First-principles data

filled β-manganese Mo3Co2N, dilute solid solution of nickel; r²SCAN (remark: it replaces Co; with a chemical potential of 0.0 eV for the replaced atom); impurity solution energy relative to its pure element: -0.38 eV
Ba2ZrRuO6 (space group Fm-3m), dilute B solute on O's site; r²SCAN (remark: with a chemical potential of -2.23 eV for the replaced atom); impurity solution energy relative to its pure element: 3.82 eV